* tetragonal intermetallic Pt2Cu3Al5 (P4/mmm): EAM (force field) (remark: doubtful: it relaxed to a cell whose proportions differ from the given one's by over 8%) cell volume (10 atoms) 150.0 Å³
* cubic intermetallic Zr2RuRh (Fm-3m): LDA cell volume 266.2 Å³, number of formula units Z 4
* hexagonal titanium selenide Ti2Se (P6_3/mmc): PBEsol cell volume V (Z = 2) 101.7 Å³
* orthorhombic manganese gallium silicide Mn2GaSi (Cmmm): HSE06 (remark: doubtful) volume of the conventional unit cell 123.7 Å³, number of formula units Z 2, volume per atom 15.47 Å³
* hexagonal zirconium platinum palladium silicide Zr2PtPdSi2 (P-6m2): PBEsol volume of the unit cell (6 atoms) 99.74 Å³
* monoclinic Ba2Bi2O2Se3 (C2/m): r2SCAN unit cell volume (18 atoms) 485.3 Å³
* Rb2SnTe4 (P21/c): r²SCAN+rVV10 volume of the conventional unit cell (Z = 4) 1192 Å³
* Ti3FeCoZn (I4/mmm): PBEsol cell volume (24 atoms) 319.5 Å³
* cubic intermetallic NiPd7Cu4Sn4 (P-43m): r2SCAN unit cell volume 242.6 Å³, number of formula units Z 1, volume per atom 15.16 Å³
* YScSe3 (R3c): r²SCAN+rVV10 cell volume V (hexagonal axes, Z = 6) 783.3 Å³
* hexagonal intermetallic ScPdSn (P-62c): r²SCAN+rVV10 volume of the conventional unit cell 345.4 Å³, number of atoms in the cell 18, volume per atom 19.19 Å³
* lautite (CuAsS) (Pnma): r2SCAN unit cell volume 231.2 Å³, number of formula units Z 4, volume per atom 19.27 Å³
* orthorhombic RbAg(HF2)2 (I222): r2SCAN volume of the unit cell 224.2 Å³, number of formula units Z 2
* cubic vanadium rhodium germanide VRhGe (F-43m): HSE06 conventional cell volume (Z = 4) 188.7 Å³
* rhombohedral intermetallic Au4GaPb (R3): PBEsol cell volume V (hexagonal axes, 18 atoms) 350.6 Å³
* monoclinic ordered Sn0.75Si0.25O2 (P2/m): rigid-ion Morse (force field) unit cell volume (12 atoms) 132.3 Å³, volume per atom 11.02 Å³
* PbCdTe2 (Pmn21): WC conventional cell volume (Z = 2) 247.2 Å³
* monoclinic thallium silver mercury chloride TlAgHg2Cl6 (C2/c): r²SCAN+rVV10 unit cell volume (40 atoms) 1083 Å³
* Fe2RuPb (Fm-3m): SevenNet-l3i5 (machine-learned potential) volume of the unit cell (16 atoms) 246.1 Å³, volume per atom 15.38 Å³
* IrO2 (P42/mnm): r2SCAN volume of the unit cell 63.66 Å³, number of atoms in the cell 6
* LiBaSb (P-6m2): r²SCAN+rVV10 volume of the conventional unit cell (Z = 3) 285.0 Å³
* triclinic Ge5NbOF15 (P1): r²SCAN+rVV10 volume of the conventional unit cell (Z = 1) 302.3 Å³, volume per atom 13.74 Å³
* orthorhombic Hf2ZrRu3Ge2Si (Amm2): HSE06 conventional cell volume (18 atoms) 286.1 Å³
* wadeite-type Rb2TiSi3O9: HSE06 unit cell volume 415.5 Å³, number of formula units Z 2